Computed values

Pd15AgSn4 in P4/mmm, #123 | PBEsol | unit-cell volume: 311.3 Å³ | number of formula units Z: 1
In4SnPb3 in I-42m | PBEsol | unit-cell volume (Z = 2): 452.1 Å³ | volume per atom: 28.26 Å³
GaTi3N4 in Pm-3m, #221 | r2SCAN+rVV10 | unit-cell volume (8 atoms): 76.16 Å³
MgTaPd6 in P4/mmm | r2SCAN | unit-cell volume: 121.5 Å³ | number of formula units Z: 1 | volume per atom: 15.19 Å³
CaInSn in P63/mmc | HISS | unit-cell volume (Z = 2): 160.9 Å³
UCo4B in P6/mmm, #191 | r2SCAN | unit-cell volume (12 atoms): 143.4 Å³
Zr2MoIn in P4/mmm, #123 | HSE06 | unit-cell volume: 81.43 Å³ | number of atoms in the cell: 4
Cu5SnP in P4/mmm, #123 | r2SCAN | unit-cell volume (Z = 1): 96.74 Å³
NaWN2 in R-3m | rev-vdW-DF2 | unit-cell volume (hexagonal axes): 134.0 Å³ | number of atoms in the cell: 12
SrNiIr in Imma, #74 | r2SCAN | unit-cell volume: 214.1 Å³ | number of atoms in the cell: 12
SnSi3 in P2/m, #10 | HSE06 | unit-cell volume: 186.6 Å³ | number of atoms in the cell: 8
BaSrAu4O4 in I-4m2, #119 | MACE-MPA-0 (machine-learned potential) | unit-cell volume: 369.0 Å³ | number of formula units Z: 2
KCuNiF6 in F-43m, #216 | r2SCAN+U | unit-cell volume: 465.1 Å³ | number of atoms in the cell: 36
LaNi5Ge2 in Immm, #71 | r2SCAN | unit-cell volume (Z = 2): 232.6 Å³ | volume per atom: 14.54 Å³
Zr2Ni3Ga5 in Cmc21, #36 | r2SCAN | unit-cell volume: 598.0 Å³ | number of formula units Z: 4
SbGaO3 in Pm-3m, #221 | PBEsol | unit-cell volume (5 atoms): 56.04 Å³
silver bismuthate in Pnn2, #34 | r2SCAN | unit-cell volume (Z = 12): 919.2 Å³ | volume per atom: 15.32 Å³
beta-Al2TiO5 in Cmcm | HSE06+D3 | unit-cell volume: 316.8 Å³ | number of formula units Z: 4
CaGa2Ge2O8 in P-1, #2 | r2SCAN+rVV10 | unit-cell volume: 724.9 Å³ | number of atoms in the cell: 52
Sr2CuIrIn4 in Amm2, #38 | PBEsol | unit-cell volume (16 atoms): 374.8 Å³
Pd3Ge2O5 in P2/c | r2SCAN | unit-cell volume (80 atoms): 891.2 Å³
Si2C3 in Imm2, #44 | GFN1-xTB (tight binding) | unit-cell volume (Z = 4): 209.4 Å³ | volume per atom: 10.47 Å³
zinc silicon nitride in P3m1, #156 | PET-OMat-S (machine-learned potential) | unit-cell volume (4 atoms): 43.09 Å³ | volume per atom: 10.77 Å³
Sc2Ge2Te5 in P-3m1 | rev-vdW-DF2 | unit-cell volume (Z = 1): 256.8 Å³